{"formula": "HfMnC", "sg": "P-62m", "xc": "r²SCAN", "bulk modulus [GPa]": 271}
{"formula": "Ag0.75Cu1.25CdSiS4", "sg": "Pmn21", "case": "random alloy", "xc": "HSE", "theoretical band gap with spin-orbit coupling [eV]": 2.23, "theoretical gap bowing [eV]": 0.19}
{"formula": "CaRhAs", "sg": "I4₁md", "xc": "r²SCAN", "plasma frequency [eV]": 3.30, "rms Fermi velocity [×10⁵ m/s]": 4.04, "resistivity times mean free path [×10⁻¹⁶ Ω m²]": 21.8, "lowest plasma frequency [eV]": 3.25, "highest plasma frequency [eV]": 3.32, "resistivity times mean free path along best axis [×10⁻¹⁶ Ω m²]": 18.6}
{"formula": "ordered AlP₀.₂₅As₀.₇₅", "sg": "Amm2", "case": "under 2 GPa", "xc": "HSE", "theoretical band gap [eV]": 1.94}